First-principles data

When Ti2Rh6B in Fm-3m is calculated with r2SCAN, the isobaric heat capacity at 300 K is 206.1 J/(mol K), the specific heat c at T = 300 K is 0.285 J/g·K and the electronic heat capacity is 3.6 J/(mol K). When tetragonal Co2B in I4/mcm is calculated with r2SCAN, the isobaric heat capacity at 300 K is 63.6 J/(mol K), the specific heat c at T = 300 K is 0.495 J/g·K and the electronic heat capacity is 1.2 J/(mol K). In experiments on it, the heat capacity is 58.98 J/(mol K) (298 K). We ran r2SCAN on cubic Nb3Te in Pm-3n and found that its isobaric heat capacity at 300 K is 97.2 J/(mol K), its specific heat c at T = 300 K is 0.239 J/g·K and its electronic heat capacity is 1.6 J/(mol K). When trigonal Cr2N in P-31m is calculated with r2SCAN, the isobaric heat capacity at 300 K is 60.9 J/(mol K), the specific heat c at T = 300 K is 0.517 J/g·K and the electronic heat capacity is 0.9 J/(mol K). As measured, Cr2N (P-31m) has a heat capacity of 17.3 cal/(mol K) (298 K). We ran r2SCAN on Heusler InAg2Sm and found that its isobaric heat capacity at 300 K is 102.4 J/(mol K), its specific heat c at T = 300 K is 0.213 J/g·K and its electronic heat capacity is 0.8 J/(mol K). We ran r2SCAN on WC-type MoN and found that its isobaric heat capacity at 300 K is 42.0 J/(mol K), its specific heat c at T = 300 K is 0.382 J/g·K and its electronic heat capacity is 0.8 J/(mol K). When beta-AlNi is calculated with r2SCAN, the isobaric heat capacity at 300 K is 45.8 J/(mol K), the specific heat c at T = 300 K is 0.534 J/g·K and the electronic heat capacity is 0.6 J/(mol K). Experimentally, AlNi (Pm-3m) has a heat capacity of 10.984 cal/(mol K) (298 K). We ran r2SCAN on CuGeAsSe in R3m and found that its isobaric heat capacity at 300 K is 95.2 J/(mol K), its specific heat c at T = 300 K is 0.329 J/g·K and its electronic heat capacity is 0.4 J/(mol K). When orthorhombic CuTiSi in Pnma is calculated with r2SCAN, the isobaric heat capacity at 300 K is 68.4 J/(mol K), the specific heat c at T = 300 K is 0.489 J/g·K and the electronic heat capacity is 1.2 J/(mol K). We ran r2SCAN on D011 Al3Ni and found that its isobaric heat capacity at 300 K is 90.4 J/(mol K), its specific heat c at T = 300 K is 0.648 J/g·K and its electronic heat capacity is 0.8 J/(mol K). When antifluorite Rh2As is calculated with r2SCAN, the isobaric heat capacity at 300 K is 71.7 J/(mol K), the specific heat c at T = 300 K is 0.255 J/g·K and the electronic heat capacity is 0.6 J/(mol K). We ran r2SCAN on antiperovskite InTi3C in Pm-3m and found that its isobaric heat capacity at 300 K is 108.0 J/(mol K), its specific heat c at T = 300 K is 0.400 J/g·K and its electronic heat capacity is 2.5 J/(mol K). When hexagonal GaFe3Ge2 in P6/mmm is calculated with r2SCAN, the isobaric heat capacity at 300 K is 141.6 J/(mol K), the specific heat c at T = 300 K is 0.370 J/g·K and the electronic heat capacity is 1.2 J/(mol K). When Pd4Se in P-421c is calculated with r2SCAN, the isobaric heat capacity at 300 K is 126.0 J/(mol K), the specific heat c at T = 300 K is 0.250 J/g·K and the electronic heat capacity is 1.5 J/(mol K). Experiment gives it a heat capacity of 137 J/(mol K) (298.15 K, calorimetry). When TiSi2-type TiGe2 is calculated with r2SCAN, the isobaric heat capacity at 300 K is 71.7 J/(mol K), the specific heat c at T = 300 K is 0.372 J/g·K and the electronic heat capacity is 0.6 J/(mol K). We ran r2SCAN on Mn3C in Pnma and found that its isobaric heat capacity at 300 K is 88.4 J/(mol K), its specific heat c at T = 300 K is 0.499 J/g·K and its electronic heat capacity is 1.6 J/(mol K). In the lab, it shows a heat capacity of 93.47 J/(mol K) (298.15 K).